DFT results

compound & symmetry & method & result \\
\hline
PdReCl$_6$ & C2/m & r2SCAN+rVV10 & absolute value of the spin moment μ$_S$ at the Re site (SOC included) 1.68 μB \\
BaEuMgBi2 & Cmc21 & r2SCAN+rVV10 & absolute value of the spin moment μ$_S$ at the Eu site (SOC included) 6.88 μB; total spin moment (SOC included) 6.98 μB per formula unit \\
CsRb$_2$PuCl$_5$ & Immm & r2SCAN+rVV10 & absolute value of the spin moment μ$_S$ at the Pu site (SOC included) 5.11 μB; total spin moment (SOC included) 5.84 μB per formula unit \\
Ra$_2$MnSi$_2$O$_7$ & P$\bar{4}$2$_1$m & r2SCAN+U & absolute value of the spin moment μ$_S$ at the Mn site (SOC included) 4.10 μB \\